{"compound": "wurtzite aluminium antimonide", "space_group": "P6₃mc", "system": "Al_Sb", "method": "r2SCAN+rVV10 with HSE06 band edges", "remark": "further charges may be stable", "full width at half maximum of the emission band at 300 K for hole capture at charge -2 [eV]": 0.22}
{"compound": "orthorhombic bismuth vanadium tetraoxide", "system": "Pb_Bi", "method": "r2SCAN with HSE06 band edges", "PL FWHM (300 K, electron capture, initial charge 0) [eV]": 0.51}
{"compound": "ordered Cd₀.₅Zn₀.₅S", "space_group": "Pmc2₁", "system": "V_Zn", "method": "r2SCAN with HSE06 band edges", "remark": "further charges may be stable", "PL FWHM (300 K, electron capture, initial charge -1) [eV]": 0.34}
{"compound": "Li₈TaNb₇O₂₄", "space_group": "R3", "system": "F_O, Wyckoff site 9b, x = 0.02, y = 0.67, z = 0.22", "method": "HSE06 hybrid DFT", "remark": "further charges may be stable", "full width at half maximum of the emission band at 300 K for hole capture at charge 0 [eV]": 0.54}
{"compound": "6H-rubidium magnesium trifluoride", "system": "Ho_Mg, site at 0 0 0, multiplicity 2, Wyckoff letter a", "method": "r2SCAN with HSE06 band edges", "full width at half maximum of the emission band at 300 K for hole capture at charge 0 [eV]": 0.70}
{"compound": "Sr₆Al₇O₁₆F", "space_group": "I4̄2d", "system": "Fᵢ", "method": "r2SCAN with HSE06 band edges", "remark": "further charges may be stable", "PL FWHM (300 K, electron capture, initial charge 0) [eV]": 0.91}
{"compound": "CsKZrS3", "space_group": "C2/c", "system": "S vacancy, site 4e at 0 0.79 0.25", "method": "r2SCAN+rVV10 with HSE06 band edges", "remark": "further charges may be stable", "full width at half maximum of the emission band at 300 K for hole capture at charge +1 [eV]": 0.46}
{"compound": "SrCaNF", "space_group": "R3m", "system": "C_N", "method": "r2SCAN with HSE06 band edges", "remark": "further charges may be stable", "full width at half maximum of the emission band at 300 K for hole capture at charge -1 [eV]": 0.53}